Simulation summary

According to r2SCAN, Nb6W5Mn (space group Immm) has a magnetic moment of 0.00 μB per formula unit.
At the r2SCAN level, PbSO4 (space group I-42m) shows a magnetic moment of 0.00 μB per formula unit.